Zr2RhZn16 intermetallic (space group R3m) was studied in DFT (r2SCAN) (remark: metallic, and in good metals electrons carry most of the heat), where its bulk over shear modulus equals 1.89, its longitudinal sound speed equals 4.98 km/s, its transverse sound speed equals 2.77 km/s, its mean sound speed equals 3.09 km/s, its Debye temperature equals 376 K and its minimum lattice thermal conductivity equals 0.98 W/(m K).